DFT results

Pt8W (I4/mmm) was studied in r²SCAN (remark: metallic, and in good metals electrons carry most of the heat), where its bulk over shear modulus equals 3.24, its longitudinal sound speed equals 4.34 km/s, its transverse sound speed equals 2.03 km/s, its mean sound speed equals 2.28 km/s, its Debye temperature equals 274 K and its minimum lattice thermal conductivity equals 0.76 W/(m K).
Ca2Ag3InAl4 (P-4m2) was studied in r²SCAN (remark: metallic, and in good metals electrons carry most of the heat), where its bulk over shear modulus equals 2.70, its longitudinal sound speed equals 4.52 km/s, its transverse sound speed equals 2.25 km/s, its mean sound speed equals 2.53 km/s, its Debye temperature equals 271 K and its minimum lattice thermal conductivity equals 0.65 W/(m K).
ZrRh2Ba3O9 (P63/mmc) was studied in r²SCAN (remark: metallic, and in good metals electrons carry most of the heat), where its bulk over shear modulus equals 2.23, its longitudinal sound speed equals 5.79 km/s, its transverse sound speed equals 3.06 km/s, its mean sound speed equals 3.43 km/s, its Debye temperature equals 424 K and its minimum lattice thermal conductivity equals 1.1 W/(m K).
Ni5Ti (Cmmm) was studied in r²SCAN (remark: metallic, and in good metals electrons carry most of the heat), where its bulk over shear modulus equals 2.25, its longitudinal sound speed equals 6.25 km/s, its transverse sound speed equals 3.30 km/s, its mean sound speed equals 3.69 km/s, its Debye temperature equals 492 K and its minimum lattice thermal conductivity equals 1.4 W/(m K).
Within r²SCAN, IrNiMg4 (P4/mmm) (remark: metallic, and in good metals electrons carry most of the heat) is found to have a bulk over shear modulus of 1.48, a longitudinal sound speed of 4.83 km/s, a transverse sound speed of 2.88 km/s, a mean sound speed of 3.19 km/s, a Debye temperature of 371 K and a minimum lattice thermal conductivity of 0.90 W/(m K).
Fe8Zr3Sc (R3m) was studied in r²SCAN (remark: metallic, and in good metals electrons carry most of the heat), where its bulk over shear modulus equals 1.62, its longitudinal sound speed equals 5.82 km/s, its transverse sound speed equals 3.38 km/s, its mean sound speed equals 3.76 km/s, its Debye temperature equals 455 K and its minimum lattice thermal conductivity equals 1.2 W/(m K).
beta-silver gallate was studied in r²SCAN, where its bulk over shear modulus equals 7.21, its longitudinal sound speed equals 4.58 km/s, its transverse sound speed equals 1.57 km/s, its mean sound speed equals 1.78 km/s, its Debye temperature equals 222 K and its minimum lattice thermal conductivity equals 0.75 W/(m K).
Within r²SCAN, copper(II) metavanadate (CuV2O6) (C2/c) is found to have a bulk over shear modulus of 2.15, a longitudinal sound speed of 5.44 km/s, a transverse sound speed of 2.91 km/s, a mean sound speed of 3.25 km/s, a Debye temperature of 412 K and a minimum lattice thermal conductivity of 1.1 W/(m K).
Within r2SCAN+U+rVV10, NiK2Cl4 (I4/mmm) is found to have a bulk over shear modulus of 2.21, a longitudinal sound speed of 4.28 km/s, a transverse sound speed of 2.27 km/s, a mean sound speed of 2.54 km/s, a Debye temperature of 258 K and a minimum lattice thermal conductivity of 0.57 W/(m K).
FeNiTe (P-3m1) was studied in r2SCAN+rVV10 (remark: metallic, and in good metals electrons carry most of the heat), where its bulk over shear modulus equals 2.01, its longitudinal sound speed equals 3.48 km/s, its transverse sound speed equals 1.90 km/s, its mean sound speed equals 2.12 km/s, its Debye temperature equals 242 K and its minimum lattice thermal conductivity equals 0.59 W/(m K).
Pd3Ta2Se8 (Pbam) was studied in r²SCAN, where its bulk over shear modulus equals 1.47, its longitudinal sound speed equals 2.59 km/s, its transverse sound speed equals 1.55 km/s, its mean sound speed equals 1.71 km/s, its Debye temperature equals 178 K and its minimum lattice thermal conductivity equals 0.38 W/(m K).
Within r²SCAN, AgCaBaF7 (P21/c) is found to have a bulk over shear modulus of 2.51, a longitudinal sound speed of 4.07 km/s, a transverse sound speed of 2.08 km/s, a mean sound speed of 2.33 km/s, a Debye temperature of 281 K and a minimum lattice thermal conductivity of 0.75 W/(m K).
Within r²SCAN, thorium oxide sulfide (ThOS) (P4/nmm) is found to have a bulk over shear modulus of 2.10, a longitudinal sound speed of 5.20 km/s, a transverse sound speed of 2.80 km/s, a mean sound speed of 3.13 km/s, a Debye temperature of 357 K and a minimum lattice thermal conductivity of 0.88 W/(m K).
Yb3Si5 (P-62m) was studied in r²SCAN (remark: metallic, and in good metals electrons carry most of the heat), where its bulk over shear modulus equals 0.93, its longitudinal sound speed equals 4.10 km/s, its transverse sound speed equals 2.72 km/s, its mean sound speed equals 2.98 km/s, its Debye temperature equals 328 K and its minimum lattice thermal conductivity equals 0.73 W/(m K).
Within r2SCAN+rVV10, Bi2Te2S (R3m) is found to have a bulk over shear modulus of 1.80, a longitudinal sound speed of 2.82 km/s, a transverse sound speed of 1.59 km/s, a mean sound speed of 1.77 km/s, a Debye temperature of 167 K and a minimum lattice thermal conductivity of 0.33 W/(m K).
Within r²SCAN, SnGaAg (Cm) (remark: metallic, and in good metals electrons carry most of the heat) is found to have a bulk over shear modulus of 3.76, a longitudinal sound speed of 3.39 km/s, a transverse sound speed of 1.50 km/s, a mean sound speed of 1.70 km/s, a Debye temperature of 185 K and a minimum lattice thermal conductivity of 0.48 W/(m K).